DFT results

We ran r²SCAN on CaYIr₂Al [Imm2, no. 44] and found that its density of states at the Fermi level with spin-orbit coupling is 0.49 per eV per atom and its E_coh with spin-orbit coupling is 5.33 eV per atom.
We ran HSE12s on the (101) surface of CoPd4Al5 [P4/mmm] (8.7 Å film) (remark: doubtful) and found that its work function φ is 4.24 eV.
We ran r2SCAN+rVV10 with HSE06 band edges on F-43m DyNiSb(110) on Pnma GeS(100) (remark: 4f levels left out) and found that its valence band offset (DyNiSb relative to GeS) is 0.90 eV and its conduction band offset (DyNiSb relative to GeS) is -0.35 eV.
We ran r²SCAN on ThSiN [R-3m] and found that its V/N is 19.3 A^3/atom.
We ran r²SCAN on Zn₂PdF₈ [C2/m, no. 12] and found that its energy above the hull (EAH) is 58 meV atom⁻¹, its E_coh per atom is 3.31 eV per atom and its theoretical density is 4.96 g/cc.
When PdPtIn2 [Fm-3m] is calculated with HSE, the calculated electronic band gap is 0.00 eV.
We ran r²SCAN on PbNb₅Se₈ [C2/m, no. 12] and found that its lead electric field gradient (V_zz) is -59.4 ×10²¹ V/m² and its Pb-site field-gradient asymmetry parameter is 0.20.
We ran optB88-vdW on PbZnTe₂ [R3m, no. 160] (-2% isotropic strain within the (0001) plane) and found that its effective mass of electrons is 0.35 mₑ.
We ran r²SCAN on ZrTaAl [Imma, no. 74] and found that its volume-normalised absorption cross-section of a small spherical particle in water over 400–700 nm is 15 μm²/μm³ and its volume-normalised absorption cross-section of a small spherical particle in water over 700–1350 nm is 5.1 μm²/μm³.
We ran r2SCAN+rVV10 on P63/mmc Dy(0001) on R-3m RbErS2(10-14) (remark: this method failed a lab check: work of separation) and found that its separation work is 0.942 J/m^2.
When Bi2MnSnO6 [R3] is calculated with r2SCAN+U, the maximum phonon frequency is 619 cm-1, the first moment of the normalized phonon density of states is 286 cm-1, the θ_D (from mean phonon frequency) is 548 K, the largest phonon band gap is 42 cm-1, the zero-point energy correction is 53.1 meV atom⁻¹ and the c_v at 298 K is 0.301 J/g·K.
We ran r2SCAN+SOC on Cs₂NaBP₂ [C2/m, no. 12] and found that its r2SCAN band gap with spin-orbit coupling is 2.06 eV.